crystal	space group	theory	result
In2GeTe	I-42d	PBEsol	unit-cell volume (Z = 4) 515.9 Å³
Mo2SeI2	P1	r2SCAN	unit-cell volume (15 atoms) 437.4 Å³
GaNiFe2	I4/mmm	r2SCAN	unit-cell volume 95.12 Å³; number of formula units Z 2
ZnMgNa2As2	P-4m2	LDA	unit-cell volume 121.3 Å³; number of atoms in the cell 6
Al2BiS4	P4/nnc	HSE06+D3	unit-cell volume (Z = 4) 633.4 Å³
CrC	Cmcm	PBEsol	unit-cell volume 63.00 Å³; number of atoms in the cell 8
SnGa8GeSb4Te2	P-42m	r2SCAN+rVV10	unit-cell volume 450.2 Å³; number of atoms in the cell 16
Ca6SSe5	C2/m	PET-OMat-S+D3(BJ) (machine-learned potential)	unit-cell volume 596.8 Å³; number of atoms in the cell 24
CsLuGaF7	Amm2	SevenNet-0 (machine-learned potential)	unit-cell volume (Z = 2) 307.8 Å³; volume per atom 15.39 Å³
LiCo2Sn	Fm-3m	BLYP	unit-cell volume 219.7 Å³; number of atoms in the cell 16
Mo2S2SeTe	P3m1	r2SCAN+D3(BJ)	unit-cell volume 120.6 Å³; number of formula units Z 1
Hg4ZnS2Se3	F222	Stillinger-Weber (force field)	unit-cell volume 1024 Å³; number of atoms in the cell 40; volume per atom 25.61 Å³